Simulation summary

With r2SCAN, we obtain for Eu2Ni2Si (Immm) a closest Ni–Si contact distance of 2.35 angstrom and a closest Eu–Ni contact distance of 3.00 angstrom.